MgB2O4 (space group C2) / r2SCAN0 / unit-cell volume 1183 Å³ / number of atoms in the cell 154 / volume per atom 7.680 Å³
hexagonal SnFe3 / DFT-PBEsol / cell volume (Z = 2) 105.5 Å³